* Sr5Bi2Te2 in R3: r²SCAN+rVV10 cell volume V (hexagonal axes) 3021 Å³, number of atoms in the cell 81
* RuSi2 in Cmce: DFT (r2SCAN) cell volume V (48 atoms) 668.6 Å³